PBEsol predicts that FeUSi (space group Pnma, #62) has a unit-cell volume (12 atoms) of 177.2 Å³.
PBEsol gives V$_{2}$MoGe (space group Ama2, #40) a volume of the conventional unit cell (16 atoms) of 218.4 Å³ and a volume per atom of 13.65 Å³.
r2SCAN+U predicts that BaYCu11O8 (space group P2221) has a unit cell volume of 586.7 Å³ and a number of atoms in the cell of 42.
SevenNet-l3i5 (machine-learned potential) gives FeTiO3 (space group R3c) a unit-cell volume (hexagonal axes) of 326.2 Å³ and a number of formula units Z of 6.
r2SCAN+rVV10 gives Sb$_{2}$Se$_{2}$S (space group P-3m1, #164) a volume of the conventional unit cell (Z = 1) of 132.8 Å³.
PET-OMat-S (machine-learned potential) gives IrSn4 (space group Ccce) a cell volume (Z = 4) of 474.6 Å³.
r2SCAN+rVV10 gives YSnVS5 (space group C2/m) a unit cell volume of 649.0 Å³ and a number of formula units Z of 4.
r²SCAN predicts that PtPdZr (space group Cmcm, #63) has a unit cell volume (Z = 4) of 209.5 Å³ and a volume per atom of 17.46 Å³.